formula, space group, system, method, result
monoclinic ordered Cs0.5Rb0.25K0.25CdP, C2/m, -, TPSS, calculated minimum vertical band gap 0.365 eV
monoclinic C6H3Cl3, C2/c, -1.6% isotropic strain within the (001) plane, DSH, calculated minimum vertical band gap 6.652 eV
orthorhombic F2TeTh, Pmmn, -, B1WC, calculated minimum vertical band gap 2.252 eV; median optical transition energy 5.775 eV
tetragonal BHg2LiSe4, I-4, "biaxially strained by +3% in the (001) plane, cell otherwise fixed", PBE0, calculated minimum vertical band gap 2.018 eV; ΔE vs. the undeformed cell 14.21 meV per atom; mean in-plane stress (negative in compression) 3.093 GPa